DFT results

PBEsol with spin–orbit coupling predicts that BaPtIn2 (Cmcm) has a Drude plasma frequency of 3.6 eV, a root-mean-square Fermi velocity of 0.57 ×10⁶ m/s, a logarithmic average phonon frequency ω<sub>log</sub> of 8.7 meV, a λ-weighted rms phonon frequency √⟨ω²⟩ of 10 meV, a λ⟨(ħω)²⟩ of 36 meV² and a phonon energy at which the cumulative electron-phonon coupling λ(ω) reaches half its total of 8.9 meV.
r2SCAN gives Li4PdP2S8 (P-1) a conduction-band effective mass of 2.80 m_e.
r2SCAN+rVV10 predicts that BaSrRhGa (R3m) has a K/μ of 3.59, a longitudinal sound velocity of 2.68 km s⁻¹, a transverse sound velocity of 1.21 km s⁻¹, a mean acoustic wave velocity of 1.36 km s⁻¹, a T<sub>D</sub> of 125 K and a theoretical minimum κ<sub>L</sub> of 0.27 W m⁻¹ K⁻¹.
r2SCAN predicts that LaPS (Pnma) (at 300 K) has a cutoff frequency for 50% of the phonon heat transport of 58 cm^-1 and a cutoff frequency for 90% of the phonon heat transport of 139 cm^-1.
r2SCAN with spin–orbit coupling predicts that Ag<sub>2</sub>Ga<sub>2</sub>TeS<sub>3</sub> (C2) has a thermoelectric power of the undoped crystal along its lowest-resistivity direction at 900 K of -607 uV/K, a Seebeck coeff. (intrinsic, 2nd most conductive direction, 900 K) of -642 uV/K and an undoped Seebeck coefficient along the third-best conducting direction at 900 K of -643 uV/K.
r2SCAN predicts that ScAl<sub>3</sub>N<sub>4</sub> (Cm) has a mean Sc Bader volume of 9.2 Å^3, a mean Al Bader volume of 4.0 Å^3 and a mean N Bader volume of 17.4 Å^3.
Boltzmann equation in r2SCAN predicts that Ti<sub>3</sub>O<sub>3</sub>N<sub>2</sub> (Cmcm) has a relative coherence contribution to the lattice thermal conductivity at 300 K (BTE, r2SCAN) of 6.63 %, a lattice thermal conductivity anisotropy ratio κ<sub>max</sub>/κ<sub>min</sub> at 300 K (BTE, r2SCAN) of 1.22, a lowest principal lattice thermal conductivity at 300 K from the phonon Boltzmann equation with r2SCAN force constants of 8.84 W m⁻¹ K⁻¹, an average frequency-normalised phonon linewidth at 300 K (Boltzmann transport, r2SCAN) of 2.82 % and a directionally averaged lattice thermal conductivity κ<sub>L</sub> at 300 K from the r2SCAN phonon BTE of 10.05 W m⁻¹ K⁻¹.
r2SCAN+rVV10 predicts that Ba<sub>3</sub>GaAs<sub>3</sub> (Cmce) has a density of states effective mass for electrons of 0.65 m_e, an effective density of states at the conduction band edge at 300 K of 1.3e+19 cm⁻³, a spacing of the two lowest CBs of 0.39 eV, an effective hole mass of 1.0 m_e, a density of states effective mass of holes of 2.2 m_e and a valence band effective density of states N<sub>v</sub> at 300 K of 7.9e+19 cm⁻³.
r2SCAN gives MgV<sub>2</sub>O<sub>6</sub>(001) (Pnma) an anion-site hydrogen adsorption energy ΔE<sub>ads</sub> of -0.92 eV.
r2SCAN gives K3ErSi2O7 (P63/mcm) a K 3p orbital occupancy per atom of 6.0, a potassium 3p band centre (filled states only, valence band top at zero) of -11.98 eV, an Er 5d orbital occupancy per atom of 1.3, an erbium 5d band centre (filled states only, valence band top at zero) of -2.76 eV, a Si 3p orbital occupancy per atom of 0.9 and a silicon 3p band centre (filled states only, valence band top at zero) of -3.72 eV.
r2SCAN predicts that OsP<sub>4</sub> (C222<sub>1</sub>) has a mean atomic volume of 16 A^3/atom.
r2SCAN shifted to the HSE06 gap gives double perovskite Eu<sub>2</sub>HoTaO<sub>6</sub> a refractive index n (λ → ∞) of 2.26, an electronic contribution to the dielectric constant of 5.09, a refractive index at 589 nm of 2.77, a zero-frequency electronic birefringence Δn(0) of 0.051, a birefringence (λ = 589 nm) of 0.224 and a direct optical absorption onset E<sub>onset</sub> at 1 μm⁻¹ of 2.14 eV.
r2SCAN+rVV10 gives C<sub>32</sub>H<sub>30</sub>N<sub>6</sub>O<sub>6</sub>V<sub>2</sub> (P-1) a N 2p orbital occupancy per atom of 3.4, a nitrogen 2p band centre (filled states only, valence band top at zero) of -5.27 eV, a H 1s orbital occupancy per atom of 0.7, a hydrogen 1s band centre (filled states only, valence band top at zero) of -6.43 eV, a V 3d orbital occupancy per atom of 3.0 and a vanadium 3d band centre (filled states only, valence band top at zero) of -3.51 eV.
r2SCAN predicts that Ba4La2RuSbO12 (C2/m) (at 300 kelvin) has a cutoff frequency for 50% of the phonon heat transport of 67 cm^-1 and a cutoff frequency for 90% of the phonon heat transport of 244 cm^-1.
r2SCAN predicts that Ta<sub>6</sub>WFe (I4/mmm) has a Ta 5d orbital occupancy per atom of 4.0, a centre of gravity of the occupied Ta 5d states with respect to the Fermi energy of -2.01 eV, a W 5d orbital occupancy per atom of 5.1, a centre of gravity of the occupied W 5d states with respect to the Fermi energy of -2.10 eV, a Fe 3d orbital occupancy per atom of 6.8 and a centre of gravity of the occupied Fe 3d states with respect to the Fermi energy of -1.89 eV.
r2SCAN predicts that YScPdCu (Amm2) has a mean Y Bader volume of 16.2 Å^3, a mean Sc Bader volume of 12.7 Å^3, a mean Pd Bader volume of 27.9 Å^3 and a mean Cu Bader volume of 23.7 Å^3.